Simulation summary

wurtzite AsGa (space group P6₃mc, No. 186) | DFT (r2SCAN) | unit cell volume 90.98 Å³ | number of atoms in the cell 4 | volume per atom 22.75 Å³
MgInF3 (space group Pm-3m) | DFT (r2SCAN) | unit cell volume (Z = 1) 67.55 Å³ | volume per atom 13.51 Å³
In₂Mn₂O₇ (space group Fd3̄m, No. 227) | DFT (r2SCAN) | unit cell volume (88 atoms) 917.8 Å³
Cu (space group Fm3̄m, No. 225) | rSCAN | unit cell volume 45.82 Å³ | number of atoms in the cell 4
Cu₃O₄Si (space group I4̄2m, No. 121) | r²SCAN+U | unit cell volume (Z = 2) 177.1 Å³
Al₂As₄Sr₃ (space group C2/c, No. 15) | DFT (r2SCAN) | unit cell volume 972.0 Å³ | number of atoms in the cell 36 | volume per atom 27.00 Å³
Ga₂Ge₅Ni₄ (space group R3̄m, No. 166) | DFT (r2SCAN) | unit cell volume (hexagonal axes, Z = 3) 480.5 Å³
F₅IPb₃ (space group Pmn2₁, No. 31) | DFT (PBE) | unit cell volume (Z = 2) 373.0 Å³
Al₃Ba₃N₅ (space group P1̄, No. 2) | DFT (r2SCAN) | unit cell volume (22 atoms) 356.6 Å³
Al₂CrIr₂NiTi₂ (space group P4̄m2, No. 115) | DFT (PBEsol) | unit cell volume (Z = 1) 107.4 Å³ | volume per atom 13.43 Å³
Ir2Au (space group Fd-3m) | r²SCAN+rVV10 | unit cell volume (Z = 8) 390.7 Å³ | volume per atom 16.28 Å³
C₈NbSi₇ (space group P3m1, No. 156) | PET-OMAD-S (machine-learned potential) | unit cell volume (16 atoms) 172.8 Å³
AsU (space group P6₃/mmc, No. 194) | MACE-MPA-0 (machine-learned potential) | unit cell volume 121.5 Å³ | number of formula units Z 2
As₄HfSc₃ (space group Pm3̄m, No. 221) | DFT (r2SCAN) | unit cell volume 161.4 Å³ | number of atoms in the cell 8
Si₄Ta₅TiZr₂ (space group Cmm2, No. 35) | MACE-MPA-0 (machine-learned potential) | unit cell volume 404.7 Å³ | number of atoms in the cell 24
AgLiO₄W (space group I4̄, No. 82) | WC | unit cell volume 222.2 Å³ | number of atoms in the cell 14 | volume per atom 15.87 Å³